Calculated properties

1. AlB$_2$N$_3$ [Imm2, No. 44]: DFT-LDA formation energy from the elements -1.4 eV per atom
2. ZrSn$_2$Te$_6$ [P$\bar{3}$m1, No. 164]: r²SCAN+D3(BJ) C44 7.88 GPa, VRH Poisson's ratio 0.277
3. YAgNpS$_4$ [Imma, No. 74]: r²SCAN+rVV10 closest Ag–S contact distance 2.56 angstrom, closest Np–S contact distance 2.68 angstrom, closest Y–S contact distance 2.72 angstrom
4. elpasolite cesium sodium yttrium fluoride, positive charge carriers (holes): r²SCAN + spin-orbit coupling (remark: The holes are so heavy that they may hop rather than move in bands, which the calculation assumes) thermopower at 300 K for a doping level of 1e+18 cm⁻³ 870 uV/K, thermopower at 300 K for a doping level of 1e+19 cm⁻³ 672 uV/K, thermopower at 300 K for a doping level of 1e+20 cm⁻³ 474 uV/K, thermopower at 300 K for a doping level of 1e+21 cm⁻³ 278 uV/K